Formula; Space group; Theory; Result
CaIrIn2Ga2; Pmma; DFT-r2SCAN; "Ca-3d N(E_F) per eV per Ca atom 0.16; Ir-5d N(E_F) per eV per Ir atom 0.20; In-5s N(E_F) per eV per In atom 0.016; In-5p N(E_F) per eV per In atom 0.20; Ga-4s N(E_F) per eV per Ga atom 0.030; Ga-4p N(E_F) per eV per Ga atom 0.15"
La6RuIr2Cl3; C2/m; r2SCAN+rVV10; "La-5d N(E_F) per eV per La atom 0.48; La-4f N(E_F) per eV per La atom 0.039; Ru-4d N(E_F) per eV per Ru atom 0.084; Ir-5d N(E_F) per eV per Ir atom 0.057; Cl-3p N(E_F) per eV per Cl atom 0.029"
Hf2NiSn; P21/m; DFT-r2SCAN; "Hf-5d N(E_F) per eV per Hf atom 0.79; Ni-3d N(E_F) per eV per Ni atom 0.44; Sn-5s N(E_F) per eV per Sn atom 0.013; Sn-5p N(E_F) per eV per Sn atom 0.20"
Y4ZnAl12; Im-3m; DFT-r2SCAN; "Y-4d N(E_F) per eV per Y atom 0.55; Zn-3d N(E_F) per eV per Zn atom 0.024; Al-3p N(E_F) per eV per Al atom 0.24"
Co5PtSe12; C2/m; r2SCAN+rVV10; "Co-3d N(E_F) per eV per Co atom 0.73; Pt-5d N(E_F) per eV per Pt atom 0.13; Se-4p N(E_F) per eV per Se atom 0.50"
InW3Te3; P63/m; r2SCAN+rVV10; "In-5s N(E_F) per eV per In atom 0.001; In-5p N(E_F) per eV per In atom 0.047; W-5d N(E_F) per eV per W atom 0.11; Te-5s N(E_F) per eV per Te atom 0.002; Te-5p N(E_F) per eV per Te atom 0.019"
Ca2Ni3PtAs4; P-4m2; DFT-r2SCAN; "Ca-3d N(E_F) per eV per Ca atom 0.24; Ni-3d N(E_F) per eV per Ni atom 0.65; Pt-5d N(E_F) per eV per Pt atom 0.56; As-4s N(E_F) per eV per As atom 0.050; As-4p N(E_F) per eV per As atom 0.37"
TlNi2IrO6; R3; r2SCAN+U; "Tl-6s N(E_F) per eV per Tl atom 0.064; Tl-6p N(E_F) per eV per Tl atom 0.025; Ni-3d N(E_F) per eV per Ni atom 0.041; Ir-5d N(E_F) per eV per Ir atom 0.81; O-2p N(E_F) per eV per O atom 0.12"
TaSbS4; P2/m; r2SCAN+rVV10; "Ta-5d N(E_F) per eV per Ta atom 0.52; Sb-5s N(E_F) per eV per Sb atom 0.057; Sb-5p N(E_F) per eV per Sb atom 0.015; S-3p N(E_F) per eV per S atom 0.068"
SrY2Au2; P4/mbm; DFT-r2SCAN; "Sr-4d N(E_F) per eV per Sr atom 0.85; Y-4d N(E_F) per eV per Y atom 1.32; Au-5d N(E_F) per eV per Au atom 0.068"
Ce4Pd10In21; C2/m; DFT-r2SCAN; "Ce-5d N(E_F) per eV per Ce atom 0.52; Ce-4f N(E_F) per eV per Ce atom 0.41; Pd-4d N(E_F) per eV per Pd atom 0.16; In-5s N(E_F) per eV per In atom 0.050; In-5p N(E_F) per eV per In atom 0.24"
V12IrAl3; Pmmm; DFT-r2SCAN; "V-3d N(E_F) per eV per V atom 1.34; Ir-5d N(E_F) per eV per Ir atom 0.18; Al-3p N(E_F) per eV per Al atom 0.22"
Sr3Au4Al7; C2/m; DFT-r2SCAN; "Sr-4d N(E_F) per eV per Sr atom 0.49; Au-5d N(E_F) per eV per Au atom 0.074; Al-3p N(E_F) per eV per Al atom 0.38"
KFeP; P4/nmm; r2SCAN+rVV10; "Fe-3d N(E_F) per eV per Fe atom 1.10; P-3p N(E_F) per eV per P atom 0.11"
NbCrNi; Amm2; DFT-r2SCAN; "Nb-4d N(E_F) per eV per Nb atom 1.10; Cr-3d N(E_F) per eV per Cr atom 0.75; Ni-3d N(E_F) per eV per Ni atom 0.69"
La3ScSn2; Immm; DFT-r2SCAN; "La-5d N(E_F) per eV per La atom 0.75; La-4f N(E_F) per eV per La atom 0.084; Sc-3d N(E_F) per eV per Sc atom 0.99; Sn-5s N(E_F) per eV per Sn atom 0.009; Sn-5p N(E_F) per eV per Sn atom 0.17"